[r²SCAN+U] CsMnF4·2H2O (space group #15): shear modulus G = 9.2 GPa, modulus of elasticity = 24.1 GPa, Poisson's ratio σ = 0.31, mass density = 3.22 g/cc, bulk modulus B = 20.2 GPa, universal anisotropy index (5G_V/G_R + K_V/K_R − 6) = 0.88 [lab value: density = 3.19 g/cm³ (monoclinic, C2/c, measured density)]
[HSE06 + SOC] Lu1 O8 Rb1 S2 (space group #13), n-type conduction: 300 K Seebeck coefficient when doped to 1e+18 carriers per cubic centimeter = -402 uV/K, 300 K Seebeck coefficient when doped to 1e+19 carriers per cubic centimeter = -215 uV/K
[HSE06] N2 O1 Si2 (space group #36), B-O pair (BSi–ON): E(+1/0) - E_VBM = 0.02 eV, E_CBM - E(+1/0) = 6.58 eV, E(0/−2) - E_VBM = 5.72 eV, E_CBM - E(0/−2) = 0.89 eV
[r2SCAN] Cu2TiAl (space group Fm-3m): second-largest principal plasma energy ħω_p as a fraction of the largest = 1, solar-weighted absorptance of a planar surface = 51 %, luminous transmittance in daylight (200 nm film) = 0.00 %, −Re(ε)/Im(ε) at a wavelength of 555 nm = 0.00, reflectivity R(λ = 555 nm) = 37 %, difference in reflectivity between polarization directions at a wavelength of 555 nm = 0 points
[r2SCAN] Eu1 Ni9 Si2 (space group #141): ρ × λ (worst axis) = 16.7 ×10⁻¹⁶ Ω m², transport spin polarization P_t = -25 %
[r2SCAN] BaPt2GeSi (space group P4/nmm): ε_2^inter(0.5 eV) = 52, ε_2^inter(0.75 eV) = 52, ε_2^inter(1 eV) = 37, ε_2^inter(1.25 eV) = 22, ε_2^inter(1.5 eV) = 26, ε_2^inter(2 eV) = 14
[r²SCAN with HSE06 band edges] IrRu on amorphous ZrO2 (remark: a learned potential made the glass; doubtful): hole injection barrier = 3.229 eV
[r2SCAN] Cu1 Pt1 Y2 (space group #123): mass density = 8.665 g/cc, average nearest-neighbor distance = 3.006 angstrom, lattice constant a = 4.894 angstrom, lattice constant c = 3.492 angstrom, Pt-site bond length averaged over the 8 nearest neighbours = 3.006 angstrom
[r²SCAN+rVV10] ML WSi2N4 contacted by AuIn2(111): unrelaxed work of separation W_sep = 0.293 J m-2, interlayer distance = 3.33 angstrom, work function Φ of the contact = 4.12 eV, vacuum level shift on adding the 2D layer = -0.405 eV
[HSE06 + SOC] Ca1 Hf1 O3 (space group #148), holes: 300 K Seebeck coefficient when doped to 1e+18 carriers per cubic centimeter = 789 uV/K, 300 K Seebeck coefficient when doped to 1e+19 carriers per cubic centimeter = 591 uV/K, 300 K Seebeck coefficient when doped to 1e+20 carriers per cubic centimeter = 393 uV/K, 300 K Seebeck coefficient when doped to 1e+21 carriers per cubic centimeter = 202 uV/K
[r2SCAN] Cd1 O7 P2 Rb2 (space group #14): minimum P–O interatomic distance = 1.50 angstrom, minimum Cd–O interatomic distance = 2.18 angstrom, minimum Rb–O interatomic distance = 2.75 angstrom
[r²SCAN+rVV10] AgBr2 (space group C2/m): formation energy per atom = -0.3 eV per atom
[r2SCAN] Zn0.5Cu0.5WO4 (space group P2/c), random alloy (remark: The cell didn't keep the structure that is given, since it was strained by 5%, so its values are those of a distorted form): avg. interatomic distance for bonded Zn–O pairs = 2.13 angstrom, avg. interatomic distance for bonded Cu–O pairs = 2.09 angstrom
[r2SCAN] Ga1 Rh1 Ti1 V1 (space group #216): average Bader charge of Ti = 1.26 e, average Bader charge of V = 0.61 e, average Bader charge of Rh = -1.63 e, average Bader charge of Ga = -0.25 e
[r²SCAN+rVV10] Al1 Se1 (space group #186): aluminum 3p occupation number per atom = 1.8, selenium 4p occupation number per atom = 4.5, occupied Se 4p band center relative to the valence band maximum = -3.27 eV
[r2SCAN] zinc-blende GaAs (space group F-43m), Be on Ga's site next to Te on As's site: ΔE relative to the closest pair (lowest found, q = 0, d = 4.7 Å) = 0.22 eV
[r2SCAN] Al2 K1 O6 V1 (space group #15): conduction-band effective mass = 13.00 m_e
[HSE06] Hf3 Sn1 (space group #223), constrained to the Ta3Sn lattice: calculated energy gap = 0.0 eV
[LDA] eta-AuSn4 (space group #68): mean density of states in a window of roughly ±0.2 eV centred on E_F = 0.449 states/eV per atom
[r2SCAN] Ba2Sc2Sn2O (space group I4/mmm): L* = 69, colour parameter a* = -2, CIELAB yellow-blue coordinate b* = 2, C* (CIELAB color) = 3
[r2SCAN] Ba2AlAu (space group Amm2), on the lattice of Ba2MgAu: average nearest-neighbor distance = 3.021 angstrom, Al-site bond length averaged over the 2 nearest neighbours = 2.641 angstrom
[r2SCAN] Cu1 La1 Mg1 Pd1 (space group #160): average Bader charge of La = 1.42 e, average Bader charge of Mg = 1.44 e, average Bader charge of Pd = -1.76 e, average Bader charge of Cu = -1.10 e
[r2SCAN] Mn1 Ni14 Pt1 (space group #38): first-neighbor distance r(Ni–Ni) = 2.44 angstrom, minimum Mn–Ni interatomic distance = 2.50 angstrom, minimum Ni–Pt interatomic distance = 2.50 angstrom
[r2SCAN] Ni2 Sb1 Zr1 (space group #194): critical temperature T_c (Coulomb pseudopotential μ* = 0.10) = 2.2 K, critical temperature T_c (Coulomb pseudopotential μ* = 0.16) = 0.72 K